TiZrP₂Cl₂ [Pm, no. 6], ultrathin sheet, layer number N = 1; r2SCAN+D3(BJ); cleavage energy: 0.3 J/m²
WSTe [R3m, no. 160], ultrathin sheet, layer number N = 1; PBE+D3(BJ); cleavage energy: 0.7 J/m²